Calculated properties

evGW0@r2SCAN gives C2MgN4Sn (R-3m) a calculated smallest direct gap of 3.493 eV.